First-principles data

Nb6Ni7 (R-3m) | r2SCAN | Fermi-level DOS projected onto Nb 4d orbitals (per eV per Nb atom): 0.90 | Fermi-level DOS projected onto Ni 3d orbitals (per eV per Ni atom): 0.58
Rb5AgC2O6F2 (Pm, No. 6) | PBEsol | minimum optical phonon frequency ω_min at the Γ point (imaginary modes negative): -72.36 1/cm | mean high-frequency relative permittivity: 2.563 | static refractive index n(0) averaged over directions: 1.601
Li2CdSn (F-43m) | HSE06+SOC | intrinsic thermopower at room temperature: 18 μV/K | intrinsic thermopower at 600 K: 31 μV/K | intrinsic thermopower at 900 K: 31 μV/K
tetragonal WO3 (P4/ncc, No. 130) | r2SCAN+SOC (remark: The undoped crystal's own electrons and holes change the coefficient by 10 μV/K or more up to 10¹⁸ per cm³ at 900 K, and the second set's often at heavier doping and lower temperature too. Those values hang on the gap, and on giving electrons and holes the same relaxation time. r2SCAN usually makes a gap too narrow. HSE06 gives these bands a gap of 2.33 eV) | intrinsic thermopower at 900 K: -643 μV/K
MnFe4IrSi2 (P-4m2, No. 115) | r2SCAN | modulus of the Mn atomic spin moment with SO coupling: 2.60 μ_B | net spin magnetic moment including spin–orbit interaction: 12.01 μB per formula unit
RbAg3Se2 (C2/m, No. 12) | r2SCAN | shear modulus μ: 12.3 GPa | elastic modulus (E): 32.7 GPa | Poisson coefficient: 0.33 | ρ_calc: 6.24 g/cm3 | bulk modulus B: 32.1 GPa | universal anisotropy index A^U: 1.6
V3Sb(100)/monoclinic HfZrO4(001) [ferroelectric hafnia (100)] | r2SCAN+rVV10 (remark: this method failed a lab check: work of separation) | ideal work of separation: 2.47 J/m²
GaAlNP (P-4m2, No. 115) | r2SCAN (remark: doubtful) | minimum optical phonon frequency ω_min at the Γ point (imaginary modes negative): 102.2 1/cm
SbO2 (Pnna, No. 52) | r2SCAN | energy above the hull (EAH): 5 meV atom⁻¹ | E_coh: 4.24 eV atom⁻¹ | ρ_calc: 6.46 g/cm3 | formation energy with SOC: -1.479 eV atom⁻¹; vs measured: Sb2O4 (phase not stated): cohesive energy 4.1853 eV per atom (0 K), density 6.59 g/cm³, formation enthalpy -895 kJ/mol (298 K)
ordered Na0.75Li0.25S (Amm2, No. 38) | PBEsol | directional harmonic mean hole mass ⟨1/m_h*⟩⁻¹: 2.299 mₑ
K2NaVF6 (R-3m, No. 166) | r2SCAN+U | ρ_calc: 3.10 g/cm3
Nb2RuCu (Cmmm) | GAM | D(E) averaged from about 0.2 eV below to about 0.2 eV above E_F: 0.879 states/eV per atom | Fermi velocity averaged over the Fermi surface: 4.030 10⁵ m/s